Calculated properties

r2SCAN run on monoclinic NaNbF5 (C2/c, monoclinic) finished: magnetization = 0.11 T
r2SCAN run on orthorhombic Fe13Zn3 (Amm2, orthorhombic) finished: magnetization = 2.06 T, spin polarization of the density of states at the Fermi level = -50 %
r2SCAN run on tetragonal CrRh6Pd (P4/mmm, tetragonal) finished: magnetization = 0.052 T, spin polarization of the density of states at the Fermi level = 28 %
r2SCAN run on rhombohedral MnSc7Cl12 (R-3, rhombohedral) finished: magnetization = 0.050 T, spin polarization of the density of states at the Fermi level = -100 %
r2SCAN run on tetragonal Ti2Fe2RhPtAl2 (P-4m2, tetragonal) finished: magnetization = 0.022 T, spin polarization of the density of states at the Fermi level = 1 %
r2SCAN run on tetragonal Ni15IrZn4 (P4/mmm, tetragonal) finished: magnetization = 0.43 T, spin polarization of the density of states at the Fermi level = -62 %
r2SCAN run on monoclinic TiV5C4 (C2/m, monoclinic) finished: magnetization = 0.043 T, spin polarization of the density of states at the Fermi level = -8 %
r2SCAN run on β-cerium disulfide finished: magnetization = 0.17 T, spin polarization of the density of states at the Fermi level = 97 %
r2SCAN run on Co17Ni12 (I-43m) finished: magnetization = 1.48 T, spin polarization of the density of states at the Fermi level = -72 %
r2SCAN+rVV10 run on monoclinic Ba6Rh2P (C2/m, monoclinic) finished: magnetization = 0.014 T
r2SCAN run on monoclinic AgRhF6 (P21/c, monoclinic) finished: magnetization = 0.21 T
r2SCAN+U run on TiV3Sb2(PO4)6 (P1) finished: magnetization = 0.17 T
r2SCAN run on tetragonal Ti2CoPt (P4/mmm, tetragonal) finished: magnetization = 0.033 T, spin polarization of the density of states at the Fermi level = 26 %
r2SCAN run on hexagonal SrV6O11 (P63/mmc, hexagonal) finished: magnetization = 0.62 T, spin polarization of the density of states at the Fermi level = 100 %
r2SCAN+U run on trigonal NaNiScF6 (P-31c, trigonal) finished: magnetization = 0.20 T
r2SCAN+U run on orthorhombic UOCl2 (Pbam, orthorhombic) finished: magnetization = 0.25 T